DFT results

HSE predicts that Hf₂TiSiO₈ [Cmm2] (under biaxial strain of -3% in the (001) plane) has a calculated direct band gap of 3.904 eV.
r²SCAN+rVV10 with HSE06 band edges predicts that R-3c Ga2O3(01-12) on Fm-3m NaCl(110) has an E_v(film) - E_v(substrate) of 0.380 eV and an E_c(film) - E_c(substrate) of -1.67 eV.
r²SCAN gives BaPt₂Cu₃ [P6/mmm] an average atomic basin volume of barium from Bader analysis of 23.3 Å3, an average atomic basin volume of platinum from Bader analysis of 20.8 Å3 and an average atomic basin volume of copper from Bader analysis of 14.1 Å3.
optB88-vdW gives LaCo [P6₃/mmc] a density of electronic states g(E) within roughly 0.2 eV on either side of the Fermi level of 0.723 states/eV per atom, an average Fermi velocity of 3.577 10⁵ m/s, a near-E_F spin polarization of -1.12 % and a highest spin moment of any atom of 0.583 μ_B.
HSE predicts that C₅H₃ClN₂O₂ [P2₁/c] has a calculated direct band gap of 3.63 eV and a calculated fundamental gap including spin–orbit effects of 3.63 eV.
r²SCAN predicts that PdAlSi [F-43m] has an atomic volume of 16.1 Å3/atom.
r²SCAN+rVV10 gives Pd5SbSe2 [I4/mmm] an elastic stiffness constant C11 of 96.7 GPa, an elastic stiffness constant C12 of 14.7 GPa, an elastic stiffness constant C13 of 41.9 GPa, an elastic stiffness constant C33 of 51.6 GPa and an elastic stiffness constant C44 of 24.6 GPa.
GGA-PBEsol gives Na₂RuO₂Cl₄ [I4/mmm] an orientationally averaged electronic relative permittivity ε_r,∞ of 3.908 and a mean long-wavelength refractive index of 1.977.
r²SCAN gives Y₅HfN₆ [C2/m] an elastic stiffness constant C46 of 2.5 GPa.
r²SCAN predicts that Ba₈Rh₃RuO₁₆ [I4/mmm] has a saturation magnetic polarisation J_s of 0.13 T and a degree of spin polarisation at the Fermi energy of -34 %.
r²SCAN predicts that chromium aluminum carbide [R3m] has a magnetization M of 0.00 μB/atom.
r²SCAN gives YAgSe₂ [P2₁2₁2₁] an elastic stiffness constant C44 of 28.7 GPa, an elastic stiffness constant C55 of 27.7 GPa and an elastic stiffness constant C66 of 22.7 GPa.